DFT results

| compound | symmetry | theory | result |
|---|---|---|---|
| Na5WO6 | #12 | r2SCAN | calculated band gap of the insulating spin channel 4.09 eV |
| PtS(100) (P4_2/mmc)/Ge(111) (Fd-3m) heterostructure | - | r2SCAN+rVV10 with HSE06 band edges | valence band offset E_v(PtS) − E_v(Ge) -0.695 eV; conduction band offset E_c(PtS) − E_c(Ge) 0.200 eV |
| Hf2IrIn | P4/mmm | r2SCAN | density of states at the Fermi energy including spin-orbit interaction 0.63 per eV per atom |
| MgMoN2 | P63/mmc | r2SCAN | frequency of the lowest Γ-point optical mode (negative values denote imaginary frequencies) 123.4 1/cm; lattice thermal conductivity at 300 K, averaged over x, y and z 54.01 W/mK; phonon thermal conductivity κ_ph in the plane normal to c at 300 K 65.96 W/mK; κ_ph ∥ c at 300 K 30.12 W/mK; directionally averaged lattice thermal conductivity at 300 K without isotope scattering 66.02 W/mK |